{"compound": "SrBiF5", "space_group": "C2/c", "system": "electrons", "method": "HSE06 with spin–orbit coupling", "highest power factor over relaxation time (300 K) [×10¹⁰ W/(m K² s)]": 8.5, "highest power factor over relaxation time (600 K) [×10¹⁰ W/(m K² s)]": 15, "highest power factor over relaxation time (900 K) [×10¹⁰ W/(m K² s)]": 21}
{"compound": "RbSnIO6", "space_group": "P6322", "system": "electrons", "method": "HSE06 with spin–orbit coupling", "highest power factor over relaxation time (300 K) [×10¹⁰ W/(m K² s)]": 3.3, "highest power factor over relaxation time (600 K) [×10¹⁰ W/(m K² s)]": 8.8, "highest power factor over relaxation time (900 K) [×10¹⁰ W/(m K² s)]": 15}
{"compound": "rhombohedral Ag6AsS6Sb", "space_group": "R3, No. 146", "system": "hole transport", "method": "r2SCAN with spin–orbit coupling", "highest power factor over relaxation time (300 K) [×10¹⁰ W/(m K² s)]": 3.4, "highest power factor over relaxation time (600 K) [×10¹⁰ W/(m K² s)]": 9.1, "highest power factor over relaxation time (900 K) [×10¹⁰ W/(m K² s)]": 16}
{"compound": "rhombohedral cadmium oxide (CdO)", "space_group": "R3m, No. 160", "system": "CB electrons", "method": "r2SCAN with spin–orbit coupling", "remark": "The undoped crystal's own electrons and holes change the coefficient by 10 μV/K or more up to 10¹⁸ per cm³ at 300 K, up to 10¹⁸ at 600 K and up to 10¹⁹ at 900 K, and the second set's often at heavier doping and lower temperature too. Those values hang on the gap, and on giving electrons and holes the same relaxation time. r2SCAN usually makes a gap too narrow. HSE06 gives these bands a gap of 1.05 eV", "highest power factor over relaxation time (300 K) [×10¹⁰ W/(m K² s)]": 0.76, "highest power factor over relaxation time (900 K) [×10¹⁰ W/(m K² s)]": 5.7}